First-principles data

When Al$_{4}$Fe$_{3}$Mn (space group P4/mmm, no. 123) is calculated with r2SCAN, the unit-cell volume is 104.3 Å³ and the number of formula units Z is 1.